C14H11N3S2 in P-1, no. 2 | r2SCAN+rVV10 | ⟨V_Bader⟩(C) 9.8 Å^3 | ⟨V_Bader⟩(H) 6.2 Å^3 | ⟨V_Bader⟩(N) 13.9 Å^3 | ⟨V_Bader⟩(S) 26.9 Å^3
Cs1 Se3 Si1 in P-1, no. 2 | hybrid DFT (HSE06) (remark: without LO-TO splitting) | highest-frequency Γ mode without LO–TO splitting 497 cm-1
Mo1 Te2 in P-6m2, no. 187 | r2SCAN+rVV10 | valence-band hole effective mass within the ab plane 1.3 m_0 | effective mass of holes in the c direction 20 m_0
Cu1 F6 Mo1 in P-1, no. 2 | r2SCAN+U | energy above the ground-state hull 0.0 meV/atom | mass density 4.41 g/cm3